| formula | space group | theory | result |
|---|---|---|---|
| TiAl3-type Pt3V | - | DFT-r2SCAN | cell volume (8 atoms) 117.8 Å³; volume per atom 14.73 Å³ |
| InCuY | P-62m | DFT-r2SCAN | cell volume (Z = 3) 188.7 Å³; volume per atom 20.97 Å³ |
| Ir2EuLaB2N2 | P4mm | DFT-r2SCAN | cell volume 111.6 Å³; number of atoms in the cell 8 |
| uranium dodecaboride | Fm-3m | DFT-r2SCAN | cell volume 413.4 Å³; number of formula units Z 4 |
| Ga2Au3Pd3Sr2 | C2/m | DFT-r2SCAN | cell volume 412.8 Å³; number of atoms in the cell 20 |
| GaNiCo2Sc4 | R-3m | DFT-r2SCAN | cell volume (hexagonal axes) 397.0 Å³; number of atoms in the cell 24 |
| Ag2TiSb | P4/mmm | DFT-HSE06 | cell volume (4 atoms) 74.17 Å³ |
| Li2MgSb | Fm-3m | DFT-r2SCAN | cell volume 308.8 Å³; number of atoms in the cell 16 |
| Co3In3P4 | Im-3m | r²SCAN+rVV10 | cell volume 596.4 Å³; number of formula units Z 4; volume per atom 14.91 Å³ |
| B3 zinc oxide | - | DFT-PBEsol | cell volume (Z = 4) 94.27 Å³ |
| Al3BP3As | Pmm2 | DFT-r2SCAN | cell volume 149.1 Å³; number of formula units Z 1 |
| Al4N3As | Cm | DFT-PBEsol | cell volume 208.4 Å³; number of formula units Z 2 |